Calculated properties

r²SCAN with HSE06 band edges gives a Cd vacancy in CdZnO₂ (cadmium zinc oxide) in Pna2₁ a (2−/−) thermodynamic transition level above the valence band edge of 1.06 eV and a (2−/−) thermodynamic transition level below the conduction band edge of 0.54 eV.